DFT results

Q: What does r2SCAN give for tetragonal LaGa2Al2 (I4/mmm, #139)?
A: The plasma energy ħω_p along a is 4.9 eV and the c-axis plasma frequency is 6.0 eV.

Q: What does r2SCAN give for orthorhombic Pd3S (Cmcm, #63)?
A: The Drude plasma frequency is 2.8 eV, the square root of the mean-square Fermi velocity is 0.46 ×10⁶ m/s, the logarithmic average phonon frequency ω_log is 13 meV, the Allen–Dynes root-mean-square phonon frequency ω2 is 19 meV, the electron-phonon coupling constant λ times mean square phonon energy is 72 meV² and the median phonon energy weighted by α²F(ω)/ω is 13 meV.

Q: What does r2SCAN give for tetragonal ScPdPt2 (P4/mmm, #123)?
A: The plasma energy ħω_p along a is 5.0 eV and the c-axis plasma frequency is 4.5 eV.

Task: estimate the r2SCAN result for hexagonal YbAuBi (P6_3mc, #186).
Answer: Drude plasma frequency 1.7 eV, square root of the mean-square Fermi velocity 0.32 ×10⁶ m/s, logarithmic average phonon frequency ω_log 5.4 meV, Allen–Dynes root-mean-square phonon frequency ω2 7.3 meV, electron-phonon coupling constant λ times mean square phonon energy 15 meV² and median phonon energy weighted by α²F(ω)/ω 5.0 meV